First-principles data

Crystal & Symmetry & Functional & Remark & Result \\
\hline
Au(NH$_{3}$)Br & P2$_{1}$/m & r2SCAN+D4 & - & total spin moment per formula unit 0.00 μB \\
Nb8Pd & Fmmm & r2SCAN+rVV10 & - & net magnetic moment 0.00 μB/formula unit \\
Zr$_{3}$TiN$_{4}$ & Pm$\bar{3}$m & r2SCAN & the magnetic order is undecided & net magnetic moment 0.00 μB/formula unit \\
RbZn$_{4}$As$_{3}$ & P$\bar{6}$m2 & r2SCAN+rVV10 & - & net magnetic moment 0.00 μB/formula unit \\